DFT results

| Formula | Symmetry | Functional | Result |
|---|---|---|---|
| SnPdK | C2/m | DFT-r2SCAN | Fermi-level DOS projected onto Pd 4d orbitals (per eV per Pd atom) 0.15; Fermi-level DOS projected onto Sn 5s orbitals (per eV per Sn atom) 0.014; Fermi-level DOS projected onto Sn 5p orbitals (per eV per Sn atom) 0.44 |
| Zn₂IrSc | I4/mmm | DFT-r2SCAN | Fermi-level DOS projected onto Sc 3d orbitals (per eV per Sc atom) 0.35; Fermi-level DOS projected onto Ir 5d orbitals (per eV per Ir atom) 0.32; Fermi-level DOS projected onto Zn 3d orbitals (per eV per Zn atom) 0.006 |
| Fe₈La₂₁C₁₂Sb₇ | Fm3̄m | DFT-r2SCAN | Fermi-level DOS projected onto La 5d orbitals (per eV per La atom) 0.40; Fermi-level DOS projected onto La 4f orbitals (per eV per La atom) 0.072; Fermi-level DOS projected onto Fe 3d orbitals (per eV per Fe atom) 0.74; Fermi-level DOS projected onto C 2p orbitals (per eV per C atom) 0.16; Fermi-level DOS projected onto Sb 5s orbitals (per eV per Sb atom) 0.010; Fermi-level DOS projected onto Sb 5p orbitals (per eV per Sb atom) 0.24 |
| Ir₆Ni₅Cr | C2/m | DFT-r2SCAN | Fermi-level DOS projected onto Cr 3d orbitals (per eV per Cr atom) 1.25; Fermi-level DOS projected onto Ni 3d orbitals (per eV per Ni atom) 0.86; Fermi-level DOS projected onto Ir 5d orbitals (per eV per Ir atom) 0.98 |
| SnZrHfC | P3̄m1 | DFT-r2SCAN | Fermi-level DOS projected onto Hf 5d orbitals (per eV per Hf atom) 0.46; Fermi-level DOS projected onto Zr 4d orbitals (per eV per Zr atom) 0.69; Fermi-level DOS projected onto Sn 5s orbitals (per eV per Sn atom) 0.022; Fermi-level DOS projected onto Sn 5p orbitals (per eV per Sn atom) 0.22; Fermi-level DOS projected onto C 2p orbitals (per eV per C atom) 0.060 |
| ZnNbTa | Cmme | DFT-r2SCAN | Fermi-level DOS projected onto Ta 5d orbitals (per eV per Ta atom) 0.81; Fermi-level DOS projected onto Nb 4d orbitals (per eV per Nb atom) 0.97; Fermi-level DOS projected onto Zn 3d orbitals (per eV per Zn atom) 0.012 |
| Ga₃CuY | I4̄m2 | DFT-r2SCAN | Fermi-level DOS projected onto Y 4d orbitals (per eV per Y atom) 0.39; Fermi-level DOS projected onto Cu 3d orbitals (per eV per Cu atom) 0.067; Fermi-level DOS projected onto Ga 4s orbitals (per eV per Ga atom) 0.011; Fermi-level DOS projected onto Ga 4p orbitals (per eV per Ga atom) 0.14 |
| BiAg₂GeSe₄ | Pmn2₁ | r2SCAN+rVV10 | Fermi-level DOS projected onto Ag 4d orbitals (per eV per Ag atom) 0.019; Fermi-level DOS projected onto Bi 6s orbitals (per eV per Bi atom) 0.014; Fermi-level DOS projected onto Bi 6p orbitals (per eV per Bi atom) 0.77; Fermi-level DOS projected onto Ge 4s orbitals (per eV per Ge atom) 0.14; Fermi-level DOS projected onto Ge 4p orbitals (per eV per Ge atom) 0.083; Fermi-level DOS projected onto Se 4p orbitals (per eV per Se atom) 0.15 |
| SnRuCoSc | F4̄3m | DFT-r2SCAN | Fermi-level DOS projected onto Sc 3d orbitals (per eV per Sc atom) 0.094; Fermi-level DOS projected onto Co 3d orbitals (per eV per Co atom) 0.25; Fermi-level DOS projected onto Ru 4d orbitals (per eV per Ru atom) 0.25; Fermi-level DOS projected onto Sn 5s orbitals (per eV per Sn atom) 0.004; Fermi-level DOS projected onto Sn 5p orbitals (per eV per Sn atom) 0.084 |
| Mn2Pd6Pt | C2/m | DFT-r2SCAN | Fermi-level DOS projected onto Mn 3d orbitals (per eV per Mn atom) 0.18; Fermi-level DOS projected onto Pd 4d orbitals (per eV per Pd atom) 0.88; Fermi-level DOS projected onto Pt 5d orbitals (per eV per Pt atom) 1.01 |
| AgCa | Pnma | DFT-r2SCAN | Fermi-level DOS projected onto Ca 3d orbitals (per eV per Ca atom) 0.47; Fermi-level DOS projected onto Ag 4d orbitals (per eV per Ag atom) 0.025 |
| Sc2NiPt2 | Immm | DFT-r2SCAN | Fermi-level DOS projected onto Sc 3d orbitals (per eV per Sc atom) 0.90; Fermi-level DOS projected onto Ni 3d orbitals (per eV per Ni atom) 1.25; Fermi-level DOS projected onto Pt 5d orbitals (per eV per Pt atom) 0.28 |